Calculated properties

Formula & Space group & Functional & Density of states within about 0.2 eV of the Fermi energy [states/eV per atom] \\
\hline
TiSiGe & No. 38 & GGA-PBEsol & 0.275 \\